Calculated properties

F5 Hg1 Lu1 (space group P6_3/m, No. 176)
functional: PBE0
unit cell volume (Z = 6): 831.2 Å³

Nd1 Rb1 S2 (space group R-3m, No. 166)
functional: r2SCAN+rVV10
unit cell volume (hexagonal axes): 349.1 Å³
number of formula units Z: 3
volume per atom: 29.09 Å³

At2 Cd1 (space group R-3m, No. 166)
functional: optB88-vdW
volume of the conventional unit cell (hexagonal axes, 9 atoms): 368.0 Å³

Ba3SiS4O (space group R3m)
functional: PBEsol+SOC
conventional cell volume (hexagonal axes, 27 atoms): 729.6 Å³
volume per atom: 27.02 Å³

rhombohedral Sb2Se3 (space group R-3m)
functional: LDA
cell volume V (hexagonal axes, Z = 3): 380.3 Å³

Li3IrPd2 (space group P4/mmm)
functional: r2SCAN
unit cell volume (Z = 1): 82.14 Å³
volume per atom: 13.69 Å³

V3SiC (space group Cmcm)
functional: PBEsol
cell volume (20 atoms): 225.8 Å³

Mn5Fe2Pt7 (space group P4/mmm)
functional: HSE06
remark: not the ground state
unit cell volume (Z = 1): 211.7 Å³
volume per atom: 15.12 Å³

Ga2 Ge1 In2 Te5 (space group R3m, No. 160)
functional: PBEsol
unit cell volume (hexagonal axes, 30 atoms): 798.8 Å³
volume per atom: 26.63 Å³

Hf1 O6 Zr2 (space group Pbca, No. 61)
functional: r2SCAN
cell volume (72 atoms): 843.8 Å³

Hf1 Na2 O6 W1 (space group R-3, No. 148)
functional: PBEsol
cell volume (hexagonal axes): 359.8 Å³
number of formula units Z: 3
volume per atom: 11.99 Å³

As1 Mg1 P1 Sn1 (space group I2_12_12_1, No. 24)
functional: PBEsol
volume of the unit cell (16 atoms): 417.7 Å³

Au2 La1 Zn4 (space group Cmmm, No. 65)
functional: r2SCAN
unit cell volume: 264.9 Å³
number of formula units Z: 2

LiCaRhH6 (space group F-43m)
functional: r2SCAN
volume of the unit cell (Z = 4): 340.2 Å³

vanadium(III) nitride (VN) (space group P6_3/mmc, No. 194)
functional: r2SCAN
unit cell volume: 33.80 Å³
number of formula units Z: 2

aluminogermanate sodalite Li4Al3Ge3O12Cl
functional: r2SCAN
cell volume: 633.9 Å³
number of formula units Z: 2
volume per atom: 13.78 Å³

Al3 Pt1 Rh2 (space group P4/mmm, No. 123)
functional: PET-OMAD-S (machine-learned potential)
unit-cell volume (Z = 1): 80.96 Å³
volume per atom: 13.49 Å³

Ba1 Co1 O2 (space group P3_121, No. 152)
functional: r2SCAN
unit cell volume (Z = 3): 200.2 Å³

Ni2 S4 Si1 (space group Fd-3m, No. 227)
functional: r2SCAN
volume of the unit cell: 881.6 Å³
number of atoms in the cell: 56

Ni1 Si4 Ti2 Zr1 (space group Pm, No. 6)
functional: PBEsol
unit cell volume: 120.5 Å³
number of atoms in the cell: 8

ZrPdAs (space group Pmmn)
functional: r2SCAN
unit cell volume: 516.9 Å³
number of atoms in the cell: 30

BaAl2HfO6 (space group P4/mmm)
functional: r2SCAN
cell volume: 103.8 Å³
number of atoms in the cell: 10

Ag1 Ba1 Ga3 (space group I4mm, No. 107)
functional: PBEsol
cell volume (Z = 2): 222.4 Å³
volume per atom: 22.24 Å³

B2 H7 Li1 (space group C2, No. 5)
functional: PBE
volume of the conventional unit cell: 191.6 Å³
number of atoms in the cell: 20